DFT-HSE06 run on Ca7Ge2NbN9 (No. 11) finished: calculated least direct gap = 3.39 eV, calculated band gap with spin-orbit coupling = 3.38 eV
r2SCAN + SOC run on ZnMgSrF6 (No. 163), electrons finished: Seebeck coefficient at 300 K (doping 1e+18 per cm³) = -414 μV/K, Seebeck coefficient at 300 K (doping 1e+19 per cm³) = -221 μV/K, Seebeck coefficient at 300 K (doping 1e+20 per cm³) = -73 μV/K
DFT-r2SCAN run on Na5Rb2O2Cl3 (No. 139) finished: nearest neighbours (Na–O) = 2.23 Å, nearest neighbours (Rb–O) = 2.68 Å, nearest neighbours (Na–Cl) = 3.17 Å
DFT-PBEsol run on Ge7S2Se2Te3 (No. 166) finished: formation energy = -0.17 eV/atom